Computed values

monoclinic Tl$_3$AsSeS$_2$ (Cm, #8) / GGA-PBE / volume of the conventional unit cell: 423.7 Å³ / number of formula units Z: 2
CoMoN2 (P63mc) / GGA-PBEsol / unit cell volume: 77.10 Å³ / number of formula units Z: 2
tetragonal PtPdTm$_2$Sb$_2$ (P$\bar{4}$m2, #115) / GGA-PBEsol / volume of the conventional unit cell (6 atoms): 138.4 Å³ / volume per atom: 23.07 Å³
tetragonal AuMnTiP (P4/mmm, #123) / r2SCAN+rVV10 / conventional cell volume (8 atoms): 126.2 Å³
1:2 ordered perovskite barium magnesium niobate / revPBE / conventional cell volume (15 atoms): 215.5 Å³ / volume per atom: 14.37 Å³
FeB-type titanium monoboride / DFT-LDA / cell volume: 81.20 Å³ / number of formula units Z: 4
Cl3IIn2RbTl (Pm) / GGA-PBEsol / cell volume V (Z = 1): 280.8 Å³
O'3-sodium nickel oxide / r2SCAN+D3 / unit cell volume: 77.04 Å³ / number of atoms in the cell: 8 / volume per atom: 9.630 Å³
tetragonal RhMoHfTa (P4mm, #99) / GGA-PBEsol / unit cell volume (Z = 1): 66.30 Å³
Ge4SnSiN8 (Pm) / GGA-PBEsol / unit cell volume (14 atoms): 179.7 Å³
Co24Pt5 (I-43m) / r²SCAN / volume of the unit cell (58 atoms): 674.5 Å³
trigonal NbTaC$_2$ (P3m1, #156) / PET-OMAD-S (machine-learned potential) / unit-cell volume: 131.9 Å³ / number of formula units Z: 3
trigonal MoWCSi (P3m1, #156) / GGA-PBEsol / cell volume (4 atoms): 49.48 Å³
MnIr2 (Cmmm) / r²SCAN / cell volume: 166.1 Å³ / number of atoms in the cell: 12
rhombohedral PdMo$_2$Te$_3$Se$_3$ (R3, #146) / r2SCAN+rVV10 / cell volume (hexagonal axes, 27 atoms): 664.9 Å³ / volume per atom: 24.63 Å³
orthorhombic SnCu$_2$P$_2$Cl$_2$ (Fmm2, #42) / PBE+D3(BJ) / unit cell volume (28 atoms): 576.3 Å³ / volume per atom: 20.58 Å³
tetragonal Ga$_2$InY$_2$N$_5$ (I4mm, #107) / OFR2 / unit cell volume: 247.0 Å³ / number of formula units Z: 2
orthorhombic Sn$_5$Au$_4$Ca (Immm, #71) / r²SCAN / volume of the conventional unit cell (Z = 2): 517.6 Å³
α-tantalum hemicarbide (P$\bar{3}$m1, #164) / MACE-MPA-0 (machine-learned potential) / unit cell volume: 41.46 Å³ / number of atoms in the cell: 3
Ta2NbAsO10 (Cm) / PET-OMat-S (machine-learned potential) / unit-cell volume (28 atoms): 370.3 Å³ / volume per atom: 13.23 Å³
CoLi$_6$Cl$_8$ Suzuki phase / GGA-PBEsol / unit cell volume: 1042 Å³ / number of atoms in the cell: 60
cubic CoK$_2$Cl$_6$ (Fm$\bar{3}$m, #225) / GGA-PBE / unit cell volume: 944.6 Å³ / number of formula units Z: 4 / volume per atom: 26.24 Å³
monoclinic Mo$_3$GaO$_6$ (C2/m, #12) / r²SCAN / unit cell volume: 556.4 Å³ / number of formula units Z: 4 / volume per atom: 13.91 Å³
tetragonal Ni$_2$ScGe$_3$ (I4/mmm, #139) / r²SCAN / conventional cell volume: 371.3 Å³ / number of atoms in the cell: 24